[HSE06] HfZrO4 (Pc), Y on Zr's site next to Y on Zr's site, an ordered alloy (remark: the host may rearrange around Y_Zr–Y_Zr(+1); shallow levels aren't counted): highest stable charge = 1 e
[HSE06] wurtzite ZnO (P63mc), Cl on O's site next to a vacancy of O (remark: shallow levels aren't counted): highest stable charge = 3 e, lowest stable charge = 1 e